Ti4CoCu in P4/mmm
functional: EAM (force field)
remark: doubtful: it relaxed to a cell whose proportions differ from the given one's by over 8%
unit cell volume (Z = 1): 93.37 Å³

InScZnO4 in R3m
functional: PET-OMat-S (machine-learned potential)
unit cell volume (hexagonal axes): 274.7 Å³
number of atoms in the cell: 21

RhTe6Br3 in R-3c
functional: r2SCAN+rVV10
volume of the unit cell (hexagonal axes): 1853 Å³
number of atoms in the cell: 60
volume per atom: 30.89 Å³

calcium peroxide (CaO2) in Immm
functional: PBEsol
unit-cell volume: 75.39 Å³
number of formula units Z: 2

Ti5Al3C in P6_3/mcm
functional: r2SCAN
unit-cell volume (Z = 2): 274.6 Å³

K2MgPuO6 in Fm-3m
functional: r2SCAN
volume of the conventional unit cell (Z = 4): 542.8 Å³

GaB2P3 in P3m1
functional: PET-OMAD-S (machine-learned potential)
remark: doubtful: the cell isn't fully relaxed
volume of the unit cell (Z = 1): 84.49 Å³
volume per atom: 14.08 Å³

Zr2SnGeO8 in I-42m
functional: rigid-ion Morse (force field)
volume of the conventional unit cell: 262.9 Å³
number of atoms in the cell: 24